## GaPaMoO6 (P42nm)
r2SCAN results
total magnetic moment per atom: 0.00 Bohr magnetons per atom

## barium iodate (C2/c, monoclinic), holes
r2SCAN + spin-orbit coupling results
S (300 K, doping 1e+18 cm⁻³): 683 uV/K
S (300 K, doping 1e+19 cm⁻³): 485 uV/K
S (300 K, doping 1e+20 cm⁻³): 289 uV/K
S (300 K, doping 1e+21 cm⁻³): 116 uV/K

## Rh4SiSb3 (Pm, monoclinic), 121Sb Mössbauer spectrum
r2SCAN results
mean isomer shift δ with respect to InSb: 1.13 mm/s

## Rh4Ir4Pt5 (I4/m, tetragonal)
r2SCAN results
plasma frequency: 5.43 eV
RMS Fermi velocity: 3.69 ×10⁵ m/s
ρλ: 6.87 ×10⁻¹⁶ Ω m²
min. plasma freq.: 5.09 eV
largest principal value of ω_p: 5.58 eV
product of resistivity and electron mean free path along the most favourable axis: 6.69 ×10⁻¹⁶ Ω m²

## Ti2FeNi (P4/mmm, tetragonal)
r2SCAN + spin-orbit coupling results
spin magnetization: 0.07 T

## TaIr2Cu (P4/mmm, tetragonal), neutral Ta on the Cu site, 32-atom cell
r2SCAN+SOC results
density of electronic states g(E) within roughly 0.4 eV on either side of the Fermi level: 0.414 states/eV per atom

## C8H4Br3N (P2_1/c, monoclinic)
r2SCAN+rVV10 results
Br 4p electron count per atom (filled states): 5.0
occupied Br 4p band center relative to the valence band maximum: -3.07 eV

## LaYTe3 (Cmcm, orthorhombic), La vacancy
r2SCAN+rVV10 with HSE06 band edges results
remark: further charges may be stable
(-2/-3) level relative to the valence band maximum: 0.54 eV
(-2/-3) level's depth below the conduction band minimum: 0.03 eV

## Ag2V3TeS6 (Amm2)
r2SCAN results
mean interband ε″ (800–2500 nm): 6.6

## BaSc2Bi2O (P4/mmm)
r2SCAN+rVV10 results
G-modulus: 36.7 GPa
Young's modulus of elasticity: 91.2 GPa
lateral contraction ratio ν: 0.24
crystallographic density D_x: 7.09 g/cm3
bulk modulus: 55.6 GPa
universal elastic anisotropy (A_U): 0.61

## Rb2W3O9(TeO3) (P31c, trigonal), at 300 K
r2SCAN results
median heat-carrier speed in the least thermally conductive direction: 1.1 km s⁻¹
median heat-carrier lifetime in the least thermally conductive direction: 5.5 ps

## PtOF2 (Pca2_1, orthorhombic)
r2SCAN results
powder SHG coefficient: 17.6 pm/V
maximum SHG coefficient d for parallel pump and harmonic polarizations: 31.7 pm/V
Miller's rule coefficient Δ: 0.177 pm/V

## ordered In0.25Al0.75N (P2_1, monoclinic)
r2SCAN results
total magnetic moment per atom: 0.00 Bohr magnetons per atom

## calcium ferrite-type CaAl2O4 (Pnma, orthorhombic)
HSE06 results
calculated min. direct gap: 6.76 eV
crystallographic density D_x: 4.00 g/cm3
energy relative to the most stable decomposition products: 45 meV per atom
experiment: CaAl2O4 (P21/c): density 2.98 g/cm³

## CaZnPH (P63mc), (11-20) surface, 6.0 Å film
HISS results
E_vac − E_CBM: 2.79 eV

## amorphous Si55B45 oxynitride with 37% N
r2SCAN+rVV10 results
remark: a learned potential made the glass
dens.: 2.323 g/cm3
Young's modulus of elasticity: 93.579 GPa
avg. CN of cations: 3.531
average bond length: 1.573 Å
energy of formation ΔE_f: -2.033 eV atom⁻¹

## K3AuSn4 (Pmmn, orthorhombic), at 300 K
r2SCAN results
phonon frequency below which 50% of the heat is carried: 22 cm⁻¹
phonon frequency below which 90% of the heat is carried: 51 cm⁻¹

## MgPb4Se4S (Immm, orthorhombic)
r2SCAN results
remark: doubtful
relative permittivity ε_r (electronic contribution, averaged over directions): 13.35
long-wavelength index of refraction (isotropic average): 3.654

## rhombohedral MoS2 (0001)/K3OI (100)
r2SCAN+rVV10 with HSE06 band edges results
valence band step from the substrate to the film: -0.377 eV
conduction band step from the substrate to the film: -1.32 eV

## molybdenum dioxydibromide (Cc, monoclinic)
r2SCAN results
powder SHG coefficient: 7.55 pm/V
maximum SHG coefficient d for parallel pump and harmonic polarizations: 13.7 pm/V
Miller's rule coefficient Δ: 0.093 pm/V

## RbC4O3N2H4Cl (P2_1/c, monoclinic)
r2SCAN results
compression modulus: 15 GPa

## Ni2Au3CuSn6 (P-31m), (11-20) surface, 10.7 Å film
HSE06 results
remark: doubtful
density of electronic states g(E) within roughly 0.2 eV on either side of the Fermi level: 0.418 states/eV per atom

## Rh (100)/ML MoS2 junction
r2SCAN+rVV10 results
W_ad (unrelaxed): 1.90 J/m2
interlayer spacing at the contact: 2.17 Å
contact work function: 5.20 eV
E_vac(with sheet) − E_vac(without sheet): -0.172 eV

## LiCuIn2Te4 (I-4, tetragonal)
HSE06 with spin-orbit coupling results
E_g,dir − E_g (HSE06+SOC): 0.00 eV
HSE06 band gap reduction due to spin-orbit coupling: 0.27 eV

## Sc6PtSn2 (P-62m, hexagonal), 119Sn Mössbauer spectrum
r2SCAN results
Sn Mössbauer shift δ (w.r.t. CaSnO3 or SnO2): 1.78 mm/s
Sn quadrupole splitting: -0.97 mm/s
electric field gradient V_zz at Sn: 11.7 ×10²¹ V/m²
asymmetry parameter η of the Sn EFG tensor: 0.00

## Z-phase TaCrN (P4/nmm)
PBEsol results
single-crystal elastic constant C33: 552.9 GPa
single-crystal elastic constant C44: 137.5 GPa
Poisson's ratio (Voigt–Reuss–Hill average): 0.258
longitudinal sound velocity v_l (polycrystalline): 6.754 km s⁻¹
v_t (polycrystal): 3.859 km s⁻¹
θ_D^el: 576.4 K

## MnSc2TiO6 (P2_1/c, monoclinic)
r2SCAN+U results
heat of formation: -3.32 eV atom⁻¹

## KBaMo6Se6 (P-6, hexagonal)
LDA results
density of electronic states g(E) within roughly 0.4 eV on either side of the Fermi level: 0.356 states/eV per atom

## nickel(II) metavanadate (C2/m, monoclinic)
r2SCAN+U results
shortest V–O distance: 1.66 Å
shortest Ni–O distance: 1.97 Å

## Cs2CaPaSe4 (P2/m, monoclinic)
r2SCAN+rVV10 results
occupied Se 4p band center relative to the valence band maximum: -2.75 eV

## cubic Th3P4-type trititanium tetranitride, carriers: electrons
a model fitted to full electron-phonon transport (PBEsol, on bands fitted to HSE06's) results
n-type PF_max (averaged over directions, model fitted to full electron-phonon matrix elements): 29 μW/(cm K²)

## Ni10Si3O16 (R-3m, rhombohedral)
r2SCAN results
crystallographic density D_x: 5.70 g/cm3
energy relative to the most stable decomposition products: -1 meV per atom
E_coh: 5.40 eV atom⁻¹